Within rVV10, half-Heusler CoHfSb is found to have a formation energy per atom of -0.59 eV atom⁻¹.